Simulation summary

Crystal; Symmetry; System; Functional; Remark; Result
Au2CaMg; P4/mmm, #123; shear strain of +1.2% between the [100] and [001] directions; HISS; -; lowest optical phonon at the zone centre (negative if imaginary) 59.08 cm⁻¹
BaSrAg2S2Se; Cm; at 2 GPa; r2SCAN; -; "lowest optical phonon at the zone centre (negative if imaginary) 57.36 cm⁻¹; mean electronic relative permittivity 6.279; long-wavelength refractive index (mean over directions) 2.506"
Ag2AlInS2Se2; C2, #5; -; PBEsol; -; lowest optical phonon at the zone centre (negative if imaginary) 16.64 cm⁻¹
TaTiW; P3m1, #156; -; SevenNet-0 (machine-learned potential); -; lowest optical phonon at the zone centre (negative if imaginary) 71.21 cm⁻¹
AuPtRhTi; Pmmm, #47; in the ZrRhPtAu lattice; PBEsol; -; lowest optical phonon at the zone centre (negative if imaginary) -46.32 cm⁻¹
AsCsRb2; Fm-3m, #225; -; PBEsol+D3; -; lowest optical phonon at the zone centre (negative if imaginary) 59.37 cm⁻¹
In2GaAsBi2; I-4m2; -; HSE06; -; lowest optical phonon at the zone centre (negative if imaginary) 32.69 cm⁻¹
Li2NaNbSe4; I-42m, #121; -; r2SCAN; doubtful: it relaxed to a cell whose proportions differ from the given one's by over 8%; lowest optical phonon at the zone centre (negative if imaginary) 37.58 cm⁻¹
CS2; Cmce, #64; -; HSE06+D3; -; lowest optical phonon at the zone centre (negative if imaginary) 26.50 cm⁻¹
Cd2Mg2SeTe3; Amm2, #38; -; r2SCAN; -; "lowest optical phonon at the zone centre (negative if imaginary) 30.84 cm⁻¹; mean electronic relative permittivity 5.896; long-wavelength refractive index (mean over directions) 2.428"
Li3ClI2; Imm2; -1.5% biaxial strain in the (001) plane; r2SCAN; -; "lowest optical phonon at the zone centre (negative if imaginary) 43.38 cm⁻¹; mean electronic relative permittivity 2.911; long-wavelength refractive index (mean over directions) 1.706"
CaO2; Immm; at 5 GPa; PBEsol; -; lowest optical phonon at the zone centre (negative if imaginary) 241.2 cm⁻¹
PtSr2Zn; Amm2, #38; -; PBEsol; -; "lowest optical phonon at the zone centre (negative if imaginary) 76.60 cm⁻¹; electron-phonon coupling constant λ 0.239; electrons' mean free path at 300 K 10.21 nm"
Al3RuSn2Ti3; P-62m, #189; -; PBEsol; -; "lowest optical phonon at the zone centre (negative if imaginary) 112.3 cm⁻¹; resistivity from phonons at 300 K (in the basal plane) 100.4 μΩ cm; resistivity from phonons at 300 K (along c) 114.2 μΩ cm; electron-phonon coupling constant λ 0.400; electrons' mean free path at 300 K 2.689 nm"
InOSc2Ti; P4/mmm, #123; -; PBEsol; -; lowest optical phonon at the zone centre (negative if imaginary) 139.1 cm⁻¹
Sc4Zn3Al; R-3m; -; PBEsol; -; "lowest optical phonon at the zone centre (negative if imaginary) 97.84 cm⁻¹; resistivity from phonons at 300 K (in the basal plane) 32.84 μΩ cm; resistivity from phonons at 300 K (along c) 33.11 μΩ cm; electron-phonon coupling constant λ 0.263; electrons' mean free path at 300 K 4.934 nm"
Lu3ScO6; R-3; -; SevenNet-0 (machine-learned potential); -; lowest optical phonon at the zone centre (negative if imaginary) 81.61 cm⁻¹
Br2CaH4O2; C2/m, #12; -; r2SCAN; -; "lowest optical phonon at the zone centre (negative if imaginary) 29.50 cm⁻¹; mean electronic relative permittivity 2.358; long-wavelength refractive index (mean over directions) 1.536"
Co4Fe3Ge; P4/mmm, #123; under 8 GPa pressure; PET-OMat-S (machine-learned potential); -; lowest optical phonon at the zone centre (negative if imaginary) 127.1 cm⁻¹
BNiRh2Sc; P4/mmm, #123; -3% (110) biaxial strain; r2SCAN; -; lowest optical phonon at the zone centre (negative if imaginary) -28.50 cm⁻¹
CoFePd4Si10; C2/m, #12; -; PET-OMat-S (machine-learned potential); -; lowest optical phonon at the zone centre (negative if imaginary) -86.59 cm⁻¹
AgC2Rb; P4_2/mmc, #131; -; SevenNet-0 (machine-learned potential); -; lowest optical phonon at the zone centre (negative if imaginary) 25.94 cm⁻¹
Cl2INa; C2/c, #15; +1% (001) biaxial strain; r2SCAN; -; lowest optical phonon at the zone centre (negative if imaginary) 29.04 cm⁻¹
WZ InP; -; shear strain of +1.5% between the [11-20] and [0001] directions; Vashishta (force field); -; lowest optical phonon at the zone centre (negative if imaginary) 73.59 cm⁻¹
BaHf2O6Sr; R3, #146; shear strain of +2.25% between the [0001] and [11-20] directions; r2SCAN; -; "lowest optical phonon at the zone centre (negative if imaginary) 103.0 cm⁻¹; mean electronic relative permittivity 3.733; long-wavelength refractive index (mean over directions) 1.932"
AuLa3Ni2; P4/mmm, #123; -; PBEsol; -; lowest optical phonon at the zone centre (negative if imaginary) 13.78 cm⁻¹
Bi2S6SbSc; P1, #1; +2.4% strain applied along the [001] axis; PBEsol; -; "lowest optical phonon at the zone centre (negative if imaginary) 37.92 cm⁻¹; mean electronic relative permittivity 11.15; long-wavelength refractive index (mean over directions) 3.339"
cubic CTa; -; +0.8% (001) biaxial strain; r2SCAN; -; lowest optical phonon at the zone centre (negative if imaginary) 507.8 cm⁻¹
Cd5S4Te2Zn; P3m1, #156; -; PBEsol; -; lowest optical phonon at the zone centre (negative if imaginary) 19.15 cm⁻¹
Cd2HgS2Se; Imm2, #44; -; PET-OMAD-S (machine-learned potential); -; "lowest optical phonon at the zone centre (negative if imaginary) 27.85 cm⁻¹; mean lattice thermal conductivity at 300 K 1.834 W/(m K); mean lattice thermal conductivity at 300 K with a single isotope of each element 1.850 W/(m K)"
CaMg2Sb2O8; P-3; -; r2SCAN; doubtful: two programs disagree under PBEsol; lowest optical phonon at the zone centre (negative if imaginary) 60.20 cm⁻¹
Ga4Bi2AsSb; P3m1; -; PBEsol; -; lowest optical phonon at the zone centre (negative if imaginary) 23.95 cm⁻¹